Li2O4Se (space group P2_1/c) by G0W0 with the Bethe-Salpeter equation (from r²SCAN) (remark: estimated for the indirect exciton, with the direct one at 3.97 eV) → theoretical optical energy gap from BSE on top of G0W0 3.80 eV
O2Si (space group I-42d) by G0W0 with the Bethe-Salpeter equation (from r²SCAN) → theoretical optical energy gap from BSE on top of G0W0 8.47 eV, G0W0-BSE energy of the first direct exciton 8.47 eV, theoretical binding energy of the exciton associated with the optical gap 1.33 eV; vs experimental value: O2Si (phase not stated): band gap = 9.0 eV (indirect)